{"compound": "antiferroelectric KCN", "method": "DFT (PBEsol)", "unit cell volume (Z = 2) [Å³]": 133.2}
{"compound": "Ag2ZnF4", "space_group": "I4/mmm", "method": "DFT (r2SCAN)", "unit cell volume [Å³]": 191.8, "number of formula units Z": 2}
{"compound": "CrMnB3", "space_group": "Cmcm", "method": "DFT (PBEsol)", "unit cell volume (Z = 4) [Å³]": 151.8}
{"compound": "La3Cu2Sn4", "space_group": "C2/m", "method": "HISS", "unit cell volume (18 atoms) [Å³]": 477.0}
{"compound": "RbCuCoF5", "space_group": "Imma", "method": "PBE+U", "unit cell volume [Å³]": 498.6, "number of formula units Z": 4}
{"compound": "ScBiGa2O6", "space_group": "R3", "method": "DFT (PBEsol)", "unit cell volume (hexagonal axes) [Å³]": 340.3, "number of atoms in the cell": 30, "volume per atom [Å³]": 11.34}
{"compound": "CaPd2H", "space_group": "Fd-3m", "method": "DFT (r2SCAN)", "unit cell volume (32 atoms) [Å³]": 513.6}
{"compound": "Al2SiS", "space_group": "I-42d", "method": "MACE-MPA-0 (machine-learned potential)", "unit cell volume (16 atoms) [Å³]": 347.8}
{"compound": "MgLa2TiO6", "space_group": "C2/m", "method": "MACE-MPA-0+D3(BJ) (machine-learned potential)", "unit cell volume (20 atoms) [Å³]": 243.1}
{"compound": "ZnIn4Sb4S", "space_group": "R3m", "method": "r²SCAN+rVV10", "unit cell volume (hexagonal axes) [Å³]": 956.9, "number of formula units Z": 3}
{"compound": "MgCdZn2S4", "space_group": "Cm", "method": "DFT (PBEsol)", "unit cell volume (16 atoms) [Å³]": 342.3}
{"compound": "MgSi3", "space_group": "P-6m2", "method": "DFT (PBEsol)", "remark": "doubtful: it relaxed to a cell whose proportions differ from the given one's by over 8%", "unit cell volume [Å³]": 62.86, "number of atoms in the cell": 4}